Simulation summary

compound  space group  system  method  remark  result  measured
triclinic ordered YGa1.5Al1.5B4O12  P1, triclinic  -  r²SCAN  -  electron effective mass for density of states calculations 3.4 m_0; conduction band effective density of states N_c at 300 K 1.5e+20 per cm³; energy offset of the second conduction band from the first 0.13 eV; effective hole mass 9.3 m_0; effective hole mass for density of states calculations 10 m_0; effective DOS N_v (T = 300 K) 8.2e+20 per cm³  -
kesterite Cu2BeSnSe4  -  electron carriers  HSE06 + SOC  -  maximum PF/τ at 300 K with a Seebeck coefficient of at least 100 μV/K in magnitude 4.5 ×10¹⁰ W/(m K² s)  -
trigonal In4Al2P3Sb3  P3m1, trigonal  -  r²SCAN  -  unit-cell parameter a 4.316 Å; cell length c 21.16 Å; density 4.725 g cm⁻³; mean nearest-neighbour distance 2.574 Å; d_min(Al–first shell) 2.364 Å; longest Al–X distance (X = first-shell neighbor) 2.670 Å  -
BiSbTe3  R3m  -  r2SCAN+rVV10  -  effective hole mass parallel to the ab plane 0.16 m_0; hole mass parallel to the c-axis 0.40 m_0  BiSbTe3 (R-3m): hole mass = 0.14 m_e (single crystal, cyclotron mass, p-type metallic sample, Shubnikov-de Haas oscillations)
monoclinic Tl2LaPmS4  P2/m, monoclinic  -  r2SCAN+rVV10  -  cell volume per atom 28.0 Å³ per atom  -
Ba3Al4O9  P-1  interstitial H, in the growth that favours it most  r2SCAN with HSE06 band edges  -  defect formation energy at mid-gap 0.75 eV  -
Zr2P3S  P4mm  -  r2SCAN+rVV10, with independent particles  -  film k at 365 nm 2.41; 365 nm refractive index (RI) of the film 3.03  -
Na2InCrO4  P2/m  -  r2SCAN+U  -  conduction-band effective mass at 2° from the a axis 0.35 m_0; b-axis electron effective mass 0.42 m_0; m_e* (2° from c*) 0.50 m_0  -
triclinic Cr2Ti3V(PO4)6  P1, triclinic  -  r2SCAN+U shifted to the HSE06 gap  -  n (λ = 589 nm, E at 35° to b) 1.71; refractive index at 589 nm in a direction 39° from the a axis 1.75; refractive index (589 nm, 16° from c) 1.81  -
rhombohedral Ag2TeBr6  R-3, rhombohedral  -  rVV10  -  cell volume per atom 29.6 Å³ per atom  -
tetragonal ZrMnPt2  I-4m2, tetragonal  -  r²SCAN  -  total magnetic moment per atom 0.96 μB per atom  -
tetragonal Pt8Sn  I4/mmm, tetragonal  -  GGA-PBEsol  -  E_f -0.17 eV atom⁻¹  -
monoclinic ordered Cs0.5K1.5CdSn  Pm, monoclinic  -  r²SCAN  -  electron effective mass for density of states calculations 0.87 m_0; conduction band effective density of states N_c at 300 K 2e+19 per cm³; energy offset of the second conduction band from the first 0.69 eV; effective hole mass 1.4 m_0; effective hole mass for density of states calculations 2.1 m_0; effective DOS N_v (T = 300 K) 7.8e+19 per cm³  -
cubic HfPdAgSn  F-43m, cubic  -  DFT-LDA  -  E_f -0.39 eV atom⁻¹  -
rhombohedral Sc3Mg3Zn2  R3m, rhombohedral  -  r²SCAN  -  unscreened plasma frequency 3.01 eV; rms Fermi velocity ⟨v_F²⟩^(1/2) 3.33 ×10⁵ m/s; interconnect figure of merit ρλ 20.2 ×10⁻¹⁶ Ω m²; minimum plasma frequency 2.80 eV; ħω_p (max) 3.40 eV; ρ × λ (best axis) 15.1 ×10⁻¹⁶ Ω m²  -
glassy 93SiO2·7Al2O3  -  -  r2SCAN+rVV10  a learned potential made the glass; the cells have voids; this method failed its lab check; its conductivities tend to be low  Allen–Feldman thermal conductivity κ_AF at T = 600 K 1.13 W/(m·K)  -